DFT results

- Ti2Pd5 in C2/c: r2SCAN electronic DOS at the Fermi energy 0.71 per eV per atom
- La2Sc2HfZrPt4 in C222, +6.75% shear strain between [100] and [001]: HSEsol+SOC near-Fermi-level density of states (DOS, window half-width ≈ 0.2 eV) 0.777 states/eV per atom
- K2BaMnV2O8 in P-3m1, Mn 2p3/2 core level: r2SCAN+U BE relative to the VBM 642.17 eV
- Mg5TiAu6 in Immm: r2SCAN Bader volume averaged over Mg sites 5.7 Å^3, Bader volume averaged over Ti sites 10.1 Å^3, Bader volume averaged over Au sites 28.5 Å^3
- Cs3LiU2Se6 in C2/m: r2SCAN+rVV10 uranium 6d density of states at the Fermi energy per eV per uranium atom 0.060, uranium 5f density of states at the Fermi energy per eV per uranium atom 0.93, selenium 4p density of states at the Fermi energy per eV per selenium atom 0.043
- Zr6PdGe2 in P-62m: r2SCAN lightness (L*) 79, CIELAB a* (+ red, − green) -2, b* value 5, CIELAB chroma C* 5
- UIBr6 in C2/m: r2SCAN+rVV10 saturation magnetisation μ_0M_s 0.037 T
- La2Au7Al12 in P-3: r2SCAN lanthanum 5d density of states at the Fermi energy per eV per lanthanum atom 0.57, lanthanum 4f density of states at the Fermi energy per eV per lanthanum atom 0.10, gold 5d density of states at the Fermi energy per eV per gold atom 0.066, aluminum 3p density of states at the Fermi energy per eV per aluminum atom 0.30
- Ba3Sc2O5F2 in I4/mmm: r2SCAN distance to the convex hull 0.0 meV atom⁻¹, cohesive energy per atom 6.17 eV atom⁻¹, ρ_calc 5.39 g/cm³
- RbTmSnI6 in P312: r2SCAN+rVV10 d_NN(Tm–I) 2.99 angstrom, d_NN(Sn–I) 3.16 angstrom, d_NN(Rb–I) 3.57 angstrom
- AgAuS in P2_1/m: r2SCAN+rVV10 CBM effective mass 0.14 m_e
- CdAlSbSe in R3m, p-type carriers: r2SCAN + SOC (remark: The undoped crystal's own electrons and holes change the coefficient by 10 μV/K or more up to 10¹⁸ per cm³ at 900 K, and the second set's often at heavier doping and lower temperature too. Those values hang on the gap, and on giving electrons and holes the same relaxation time. r2SCAN usually makes a gap too narrow. HSE06 gives these bands a gap of 1.06 eV) peak τ-scaled power factor σS²/τ at room temperature 3.2 ×10¹⁰ W/(m K² s), peak τ-scaled power factor σS²/τ at 600 K 10 ×10¹⁰ W/(m K² s), peak τ-scaled power factor σS²/τ at 900 K 22 ×10¹⁰ W/(m K² s)
- NpF3 in P6_3/mmc: r2SCAN cohesive energy per atom 5.90 eV atom⁻¹, ρ_calc 9.12 g/cm³, E_form (SOC) -4.082 eV atom⁻¹; vs measured: NpF3 (hexagonal, P-3c1): density = 9.12 g/cm³
- Si(111) covered by TiCu2Al: r2SCAN interface energy 0.72 J/m2
- CsGaS2-mC16 in C2/c, temperature: 600, carriers: electrons, doping: 19: r2SCAN AMSET-calculated n-type mobility at 600 K along the axis with the second-highest mobility 2 cm²/Vs, POP share of the total electron scattering rate at 600 K (pure crystal) 98 %, Fröhlich scattering rate for electrons in the pristine material at 600 K 821.5 per ps, AMSET carrier mobility at an n-type doping level of 10¹⁹ cm⁻³ and T = 600 K 2 cm²/Vs, electrical conductivity σ calculated with AMSET for 10¹⁹ cm⁻³ electron doping at 600 K 4 S/cm, n-type PF_max at 600 K (AMSET, best axis) 8.2 μW/(cm K²)
- La2YNi in Cmcm: r2SCAN d_NN(Y–Ni) 2.76 angstrom, d_NN(La–Ni) 2.80 angstrom
- KLiMgTe2 in P2_1/c: r2SCAN ρ_calc 3.42 g/cm³, energy above the convex hull of competing phases -35 meV atom⁻¹, cohesive energy per atom 2.97 eV atom⁻¹
- TiGeO4 in Cmmm, Al on Ti's site: r2SCAN with HSE06 band edges (remark: further charges may be stable) E_ZPL (electron capture, initial charge 0) 2.49 eV, Franck-Condon shift d_FC for capture of an electron by a center of charge 0 0.98 eV, mean phonon energy of the q → q − 1 electron-capture transition with q = 0 66 meV, lower bound on the electron–phonon coupling strength (Huang–Rhys S) for electron capture at defect charge 0 15.0, classical activation energy for non-radiative electron capture by a centre of charge 0 0.57 eV, peak photon energy emitted if electron capture by the 0 charge state is radiative 1.50 eV
- polar orthorhombic hafnia-type HfO2(100) with a Ta(110) overlayer: r2SCAN+rVV10 (remark: this method failed a lab check: a work of adhesion's change between two substrates) separation work 2.56 J/m2, work of adhesion (limited to the metal's work of cohesion) 2.56 J/m2, contact angle θ 95.9 deg
- Au2InGa2 in P6_3/mmc: PBEsol + SOC EPC constant λ 0.46, proportion of the total e-ph coupling strength λ carried by the three lowest-lying branches 27 %, critical temperature for superconductivity 0.40 K, anisotropic T_c 0.41 K, critical temperature T_c estimated with McMillan's equation 0.49 K, Allen–Dynes T_c 0.50 K
- Pa2SeCl8 in C2/m: r2SCAN+rVV10 electron effective mass along [001] 6.3 m_e
- CoNi6Sb in P4/mmm: PBEsol (remark: without LO-TO splitting) highest optical phonon frequency at Γ 277 cm-1
- RbLaNb2O7 in P4/mmm: r2SCAN ρ_calc 5.15 g/cm³, energy above the convex hull of competing phases 20 meV atom⁻¹, cohesive energy per atom 6.49 eV atom⁻¹
- CaO(100) on Ba2SnO4(001): r2SCAN+rVV10 ideal work of separation (W_sep) 0.531 J/m2, shortest nearest-neighbour distance across the interface 2.49 angstrom, interface dipole 0.588 eV